Simulation summary

Formula & Symmetry & Method & Result \\
\hline
Al1 B1 Ca1 O4 & #37 & r²SCAN & Ca-site Vzz -2.91 ×10²¹ V/m²; quadrupole asymmetry parameter for calcium 0.98; magnitude of the Ca quadrupole coupling constant 2.87 MHz; highest ν_NQR(Ca) 0.552 MHz; Al-site Vzz -1.63 ×10²¹ V/m²; quadrupole asymmetry parameter for aluminum 0.47 \\
Eu4Bi2O & I4/mmm & r2SCAN+rVV10 & Bi-site Vzz -8.71 ×10²¹ V/m²; quadrupole asymmetry parameter for bismuth 0.00; magnitude of the Bi quadrupole coupling constant 88.8 MHz; highest ν_NQR(Bi) 14.8 MHz; O-site Vzz 3.68 ×10²¹ V/m²; quadrupole asymmetry parameter for oxygen 0.00 \\
Hf1 Pt1 Zn2 & #63 & r²SCAN & Hf-site Vzz 18.2 ×10²¹ V/m²; magnitude of the Hf quadrupole coupling constant 1481 MHz; highest ν_NQR(Hf) 309 MHz; Zn-site Vzz 3.09 ×10²¹ V/m²; quadrupole asymmetry parameter for zinc 0.73 \\
O1 Se3 Sn4 & #31 & r2SCAN+rVV10 & O-site Vzz -7.52 ×10²¹ V/m²; quadrupole asymmetry parameter for oxygen 0.14; magnitude of the O quadrupole coupling constant 4.65 MHz; highest ν_NQR(O) 1.39 MHz \\